First-principles data

compound, space group, functional, result
SrSiF6, "R-3, no. 148", DFT-r2SCAN, "unit-cell volume (hexagonal axes, 24 atoms) 329.0 Å³"
Hf2Sn3S4Se6, P3m1, r2SCAN+D3(BJ), unit-cell volume 369.6 Å³; number of atoms in the cell 15
Mg2Ga2S5, "P-3m1, no. 164", HSE06+D3, unit-cell volume (Z = 1) 180.2 Å³
hcp Au, P63/mmc, SevenNet-0 (machine-learned potential), unit-cell volume 36.31 Å³; number of atoms in the cell 2
Ni2TlSe2, I4/mmm, DFT-PBEsol, unit-cell volume 190.8 Å³; number of formula units Z 2
CaSc2Te4, "I422, no. 97", r2SCAN+rVV10, unit-cell volume (Z = 2) 473.7 Å³
Ba2Bi2O2S3, "C2/m, no. 12", MACE-MPA-0 (machine-learned potential), unit-cell volume 464.6 Å³; number of formula units Z 2; volume per atom 25.81 Å³
Rb2NaBiBr6, "P21/c, no. 14", r2SCAN+rVV10, unit-cell volume (Z = 2) 687.2 Å³
Cr2OF3, "C2, no. 5", r2SCAN+U, unit-cell volume (12 atoms) 139.6 Å³
TaNi3, "P63/mmc, no. 194", DFT-r2SCAN, unit-cell volume 95.84 Å³; number of atoms in the cell 8
Ti2RuC, "P63/mmc, no. 194", OFR2, unit-cell volume 99.84 Å³; number of atoms in the cell 8
TiTaMo6, "Amm2, no. 38", SG4, unit-cell volume 249.0 Å³; number of atoms in the cell 16